{"formula": "C₁₀H₈N₂O₂S₂Sn", "sg": "P-1", "xc": "hybrid DFT (HSE06)", "computed lowest direct bandgap [eV]": 3.45, "computed E_gap with SO coupling [eV]": 3.33, "computed minimum vertical band gap in the presence of SOC [eV]": 3.45}
{"formula": "GdLuS3", "sg": "Cmcm", "xc": "r2SCAN shifted to the HSE06 gap", "computed blueshift of the absorption onset from the bandgap [eV]": 1.13, "photon energy at which the direct absorption coefficient reaches 10 μm⁻¹ [eV]": 3.12, "absorption coefficient at 589 nm from direct transitions [per μm]": 0.042, "ideal solar conversion efficiency of a 0.5 micron thick PV cell without phonon-assisted absorption [%]": 6.9}
{"formula": "InPa2Se6", "sg": "C2/m", "xc": "r2SCAN+rVV10", "average QTAIM atomic volume of In [Å3]": 17.1, "average QTAIM atomic volume of Pa [Å3]": 20.0, "average QTAIM atomic volume of Se [Å3]": 28.2}
{"formula": "amorphous 38.5Y₂O₃-25.4Al₂O₃-36.1HfO₂ (mol%)", "xc": "r2SCAN+rVV10", "remark": "a learned potential made the glass", "specific heat capacity in the harmonic approximation at 500 K [J/(g K)]": 0.501, "specific heat capacity in the harmonic approximation at 600 K [J/(g K)]": 0.519}
{"formula": "LaAgO2", "sg": "P63/mmc", "case": "(10-10) surface, ending in AgO2 over 2 La, from the bulk band edges", "xc": "DFT (r2SCAN)", "surface ionization energy [eV]": 5.53}
{"formula": "Al3 Au2 Mg2", "sg": "C2/m", "xc": "DFT (r2SCAN)", "enthalpy of formation [eV atom⁻¹]": -0.40}
{"formula": "F1 O3 V2", "sg": "Imma", "xc": "r2SCAN+U", "√⟨u²⟩ per Cartesian component for V at 298 K [Å]": 0.062, "√⟨u²⟩ per Cartesian component for O at 298 K [Å]": 0.075, "√⟨u²⟩ per Cartesian component for F at 298 K [Å]": 0.085}
{"formula": "ordered Mg₀.₅Cd₀.₅Te", "sg": "P-4m2", "xc": "r2SCAN+rVV10", "elastic constant C11 [GPa]": 62.3, "elastic constant C12 [GPa]": 24.5, "elastic constant C13 [GPa]": 35.1, "elastic constant C33 [GPa]": 49.9, "elastic constant C44 [GPa]": 18.8, "elastic constant C66 [GPa]": 8.0}
{"formula": "Cu2InAlSeS3", "sg": "P1", "xc": "r2SCAN + SOC", "remark": "The undoped crystal's own electrons and holes change the coefficient by 10 μV/K or more up to 10¹⁸ per cm³ at 900 K, and the second set's often at heavier doping and lower temperature too. Those values hang on the gap, and on giving electrons and holes the same relaxation time. r2SCAN usually makes a gap too narrow. HSE06 gives these bands a gap of 1.87 eV", "intrinsic electrical conductivity divided by the relaxation time at 600 K [×10¹⁸ per Ω m s]": 0.00030, "intrinsic electrical conductivity divided by the relaxation time at 900 K [×10¹⁸ per Ω m s]": 0.016}
{"formula": "amorphous 71.8SiO₂-19.2Al₂O₃-9P₂O₅ (mol%)", "xc": "r2SCAN+rVV10", "remark": "a learned potential made the glass", "dielectric constant (electronic part)": 2.23, "static relative permittivity": 4.41}
{"formula": "ordered GaP₀.₂₅Sb₀.₇₅", "sg": "Cm", "case": "(001)-plane biaxial strain: -0.8%", "xc": "CHGNet 0.3.0 (machine-learned potential)", "lowest zone-center optical phonon frequency (negative if imaginary) [cm^-1]": 40.25}
{"formula": "TaN (110)/monolayer BiOCl contact", "xc": "r2SCAN+rVV10", "remark": "the sheet didn't stay whole", "rigid work of separation [J/m^2]": 2.55, "vertical distance between the monolayer and the surface [Å]": 2.33, "WF of the contact [eV]": 4.32, "vacuum-level shift ΔE_vac upon sheet adsorption [eV]": 0.146}
{"formula": "Ca3Ag5", "sg": "P-62m", "xc": "DFT (r2SCAN)", "remark": "metallic, and in good metals electrons carry most of the heat", "B/G": 2.50, "longitudinal sound velocity vL [km/s]": 3.64, "vt [km/s]": 1.86, "Debye velocity [km/s]": 2.08, "Debye temperature θD [K]": 215, "lower limit of lattice thermal conductivity [W m-1 K-1]": 0.49}
{"formula": "ordered Mg₀.₅Zn₀.₅Se", "sg": "R3m", "xc": "DFT-PBEsol", "me* [mₑ]": 0.12}
{"formula": "PrAg2Ge2", "sg": "I4/mmm", "xc": "DFT (r2SCAN)", "reflectivity (450 nm) [%]": 46, "reflectivity (550 nm) [%]": 47, "reflectivity (633 nm) [%]": 47, "reflectivity (650 nm) [%]": 48}
{"formula": "Au1 Ce1 Pb1 Te3", "sg": "P2₁/m", "xc": "r2SCAN+rVV10", "largest sphere-integrated spin magnetisation [μB]": 1.05}
{"formula": "Cs1 Cu1 Se3 Zr1", "sg": "Cmcm", "xc": "hybrid DFT (HSE06)", "computed lowest direct bandgap [eV]": 1.00, "computed E_gap with SO coupling [eV]": 0.97}
{"formula": "In1 Pt2 Sb1 Zr2", "sg": "I-42d", "case": "p-type carriers", "xc": "HSE06 + SOC", "Seebeck coefficient at 600 K and a carrier concentration of 1e+18 cm⁻³ [μV K⁻¹]": 638, "Seebeck coefficient at 600 K and a carrier concentration of 1e+19 cm⁻³ [μV K⁻¹]": 440, "Seebeck coefficient at 600 K and a carrier concentration of 1e+20 cm⁻³ [μV K⁻¹]": 246, "Seebeck coefficient at 600 K and a carrier concentration of 1e+21 cm⁻³ [μV K⁻¹]": 87}
{"formula": "ScNbSi", "sg": "Pnma", "xc": "DFT (r2SCAN)", "mass density [g/cc]": 5.01, "E_compound − E_competing phases [meV per atom]": 56, "E_coh [eV atom⁻¹]": 5.68, "total DOS at the Fermi energy [per eV per atom]": 0.72}
{"formula": "Ac3Sb2N", "sg": "Pnma", "xc": "DFT (r2SCAN)", "B0 [GPa]": 46}
{"formula": "Ba1 Ca2 Sr3", "sg": "Cmcm", "xc": "DFT (r2SCAN)", "number of electrons outside the atoms per formula unit": 0.23}
{"formula": "C2 Ge1 Si2 Sn1", "sg": "P3m1", "xc": "DFT (LDA)", "remark": "without LO-TO splitting", "highest-frequency Γ mode without LO–TO splitting [cm^-1]": 777}
{"formula": "Ce1 F8 K2 Sr1", "sg": "I-4m2", "xc": "DFT (r2SCAN)", "non-SOC r2SCAN band gap [eV]": 3.02}
{"formula": "penroseite (NiSe₂)", "xc": "DFT (r2SCAN)", "first-order pressure coefficient of the electronic gap [meV/GPa]": -29.5, "computed band gap volume deformation potential [eV]": 2.26, "computed dE_g^dir/d ln V [eV]": 4.34, "fractional change in magnetic moment per fractional change in volume": 0.74, "bulk modulus [GPa]": 76.6}
{"formula": "Y3Zr2Sn3", "sg": "P63/mcm", "case": "(0001) surface", "xc": "DFT (r2SCAN)", "remark": "on (0001), next to Zr", "activation barrier Ea for dissociative adsorption of CH₄(g) calculated with the r2SCAN functional [eV]": 0.40, "r2SCAN E_act for CH₄_ads dissociation [eV]": 0.62, "DFT-r2SCAN transition-state energy for bond cleavage in CH₄ [eV]": 0.40}
{"formula": "F8 Ge2 Hf1", "sg": "C2/m", "case": "p-type carriers", "xc": "HSE06 + SOC", "Seebeck coefficient at 300 K and a carrier concentration of 1e+18 cm⁻³ [μV K⁻¹]": 714, "Seebeck coefficient at 300 K and a carrier concentration of 1e+19 cm⁻³ [μV K⁻¹]": 516, "Seebeck coefficient at 300 K and a carrier concentration of 1e+20 cm⁻³ [μV K⁻¹]": 320, "Seebeck coefficient at 300 K and a carrier concentration of 1e+21 cm⁻³ [μV K⁻¹]": 142}
{"formula": "Ba1 La2 O5 Zn1", "sg": "Immm", "xc": "DFT-PBEsol", "lowest zone-center optical phonon frequency (negative if imaginary) [cm^-1]": -107.4, "one-third of the trace of the high-frequency dielectric tensor": 4.855, "direction-averaged n(0)": 2.204}
{"formula": "As1 Nb1 Tc2", "sg": "Fm-3m", "xc": "DFT (r2SCAN)", "B0 [GPa]": 243}
{"formula": "Al2 La3 Si4", "sg": "C2/m", "xc": "DFT (r2SCAN)", "interband ε2 at 3 eV": 18, "interband ε2 at 5 eV": 8.9}
{"formula": "F1 O3 Se1 Y1", "sg": "P2₁/c", "case": "p-type carriers", "xc": "HSE06 + SOC", "Seebeck coefficient at 900 K and a carrier concentration of 1e+18 cm⁻³ [μV K⁻¹]": 803, "Seebeck coefficient at 900 K and a carrier concentration of 1e+19 cm⁻³ [μV K⁻¹]": 604, "Seebeck coefficient at 900 K and a carrier concentration of 1e+20 cm⁻³ [μV K⁻¹]": 406, "Seebeck coefficient at 900 K and a carrier concentration of 1e+21 cm⁻³ [μV K⁻¹]": 206}
{"formula": "Ca1 Cu2 Sb2", "sg": "I4/mmm", "xc": "DFT (r2SCAN)", "computed band-gap energy [eV]": 0.00}
{"formula": "La4 O1 Sb1 Sn1", "sg": "Cmcm", "xc": "r2SCAN+rVV10", "O-2p N(EF) per eV per O atom": 0.064}